Simulation summary

Q: What does DFT-r2SCAN give for VRhAl5 (#123)?
A: The cell volume (7 atoms) is 109.7 Å³.

Q: What does PBE+D3 give for BaSr3Hg2Bi4 (#8)?
A: The conventional cell volume (20 atoms) is 747.8 Å³.

Task: estimate the DFT-r2SCAN result for Sr4FeSnO8 (#123).
Answer: unit cell volume 196.0 Å³, number of formula units Z 1 and volume per atom 14.00 Å³

Task: estimate the LDA+SOC result for MgCdSe2 (P3m1).
Answer: unit cell volume 105.5 Å³ and number of atoms in the cell 4

Q: What does DFT-PBEsol give for LuCu6O8 (#225)?
A: The unit cell volume (Z = 4) is 767.4 Å³.

Task: estimate the DFT-r2SCAN result for MgCu4Al (F-43m).
Answer: unit cell volume (24 atoms) 320.2 Å³

Task: estimate the DFT-HSE06 result for RbYS2 (#164).
Answer: cell volume V (Z = 1) 110.5 Å³

Task: estimate the DFT-r2SCAN result for In2SbAsS6Se2 (P1).
Answer: volume of the unit cell (Z = 1) 342.6 Å³ and volume per atom 28.55 Å³

Q: What does RPBE give for LaRuSi3 (#107)?
A: The cell volume is 186.1 Å³ and the number of formula units Z is 2.

Task: estimate the DFT-PBEsol result for Lu2AsBi (#166).
Answer: conventional cell volume (hexagonal axes, Z = 3) 303.3 Å³

Task: estimate the r²SCAN+rVV10 result for CrH2C4PO4 (#64).
Answer: conventional cell volume (Z = 8) 1303 Å³ and volume per atom 13.57 Å³

Task: estimate the PET-OMAD-S (machine-learned potential) result for MgO (Fm-3m).
Answer: unit cell volume (8 atoms) 75.07 Å³

Task: estimate the PBE+U result for BaAgCrF6 (#163).
Answer: unit cell volume (Z = 2) 319.1 Å³ and volume per atom 17.73 Å³

Q: What does PET-OMat-S (machine-learned potential) give for Pt2Al3 (P-3m1)?
A: The volume of the unit cell (Z = 1) is 81.41 Å³.

Task: estimate the DFT-r2SCAN result for Sc2NiGa8 (#123).
Answer: cell volume V 178.9 Å³ and number of atoms in the cell 11

Q: What does DFT-r2SCAN give for CdNi(CN)4 (#139)?
A: The volume of the unit cell (20 atoms) is 382.8 Å³.